DFT results

Compound  Space group  Theory  net spin moment [Bohr magnetons per atom]
V2InSn3  Cmmm  r2SCAN meta-GGA  0.0
Ag₂As₂O₇  C2/c  r2SCAN meta-GGA  0.0
U3Cu3Sn4  I-43d  r2SCAN meta-GGA  0.0
LaMnGe  P4/nmm  WC  0.6